Simulation summary

triclinic HgAl₂TeSe₃ (space group P1) by r2SCAN+rVV10 => ΔE_f -0.71 eV per atom
Mg3Pd4Ga2 (space group P-3m1) by DFT (r2SCAN) => ΔE_f -0.64 eV per atom
monoclinic RhSi (rhodium silicide) (space group P2₁/c) by revTPSS => ΔE_f -0.91 eV per atom [lab value: RhSi (P213): formation enthalpy = -122.17 kJ/mol]
tetragonal CaInN (space group P4/nmm) by DFT (r2SCAN) => ΔE_f -0.69 eV per atom
Mo2P4O15 (space group P21) by r2SCAN+U => ΔE_f -2.28 eV per atom
rhombohedral Ba₄HfSn₂RuO₁₂ (space group R3̄m) by MACE-MPA-0+D3(BJ) (machine-learned potential) => ΔE_f -2.61 eV per atom
trigonal Mo₂SSeTe₂ (space group P3m1) by r2SCAN+D3(BJ) => ΔE_f -0.55 eV per atom
rhombohedral PtAg₃ (space group R3̄m) by WC (remark: doubtful: it includes the strain energy of another functional's geometry) => ΔE_f -0.02 eV per atom
MgHg3S2Te2 (space group R3m) by rev-vdW-DF2 (remark: doubtful: it includes the strain energy of another functional's geometry) => ΔE_f -0.40 eV per atom
ScInGa2N4 (space group P4/mmm) by WC (remark: doubtful: it includes the strain energy of another functional's geometry) => ΔE_f -0.62 eV per atom
tetragonal CaSc₂Pd₃ (space group P4/mmm) by DFT (r2SCAN) => ΔE_f -0.85 eV per atom
tetragonal CsLiMgTe₂ (space group I4̄m2) by WC => ΔE_f -1.07 eV per atom
CsRb2LuTe3 (space group C2/m) by r2SCAN+rVV10 => ΔE_f -1.36 eV per atom
orthorhombic FrFeVF₆ (space group Imma) by r2SCAN+U => ΔE_f -3.00 eV per atom
Y4PdPtAl2 (space group Pmm2) by PET-OMat-S (machine-learned potential) => ΔE_f -0.74 eV per atom
hexagonal SnClI₃ (space group P6₃mc) by r2SCAN+D3(BJ) => ΔE_f -0.80 eV per atom
trigonal Ba₂Zr₂Al₇Bi (space group P3̄m1) by DFT (r2SCAN) => ΔE_f -0.51 eV per atom
monoclinic Sr₆Pd₃Ag (space group P2₁/m) by DFT (r2SCAN) => ΔE_f -0.41 eV per atom
orthorhombic SrLaPt₂ (space group Amm2) by DFT (r2SCAN) => ΔE_f -1.07 eV per atom
cubic NiFeCr₄S₈ (space group F4̄3m) by DFT (r2SCAN) => ΔE_f -0.92 eV per atom
BiSc2F3 (space group P2/m) by r2SCAN+rVV10 => ΔE_f -3.01 eV per atom
monoclinic Sr₇Al₁₂ZrO₂₄Se₂ (space group Cm) by DFT (r2SCAN) => ΔE_f -3.15 eV per atom
Al5Y (space group P4/mmm) by hybrid DFT (HSE06) => ΔE_f -0.14 eV per atom
orthorhombic Hf₆Rh₅Zn (space group Immm) by DFT (r2SCAN) => ΔE_f -0.76 eV per atom
monoclinic RbCrP₂O₅S₂ (space group C2) by DFT (r2SCAN) => ΔE_f -1.94 eV per atom
orthorhombic In₆AsS₄ (space group Cmcm) by DFT-PBEsol => ΔE_f -0.32 eV per atom
orthorhombic Rb₅AsS₄Br₂ (space group Amm2) by r2SCAN+rVV10 => ΔE_f -1.30 eV per atom
trigonal RbCdSbF₆ (space group P3) by DFT (r2SCAN) => ΔE_f -2.56 eV per atom
monoclinic NaCuZn₂Cl₆ (space group C2/c) by r2SCAN+rVV10 => ΔE_f -1.38 eV per atom
tetragonal Rh₅Au₄ (space group I4/mmm) by hybrid DFT (HSE06) => ΔE_f 0.22 eV per atom
trigonal Sc₂Pd₄GaAl (space group P3̄m1) by DFT (r2SCAN) => ΔE_f -0.89 eV per atom
trigonal PtAlIrO₆ (space group P3̄1c) by DFT (r2SCAN) => ΔE_f -1.38 eV per atom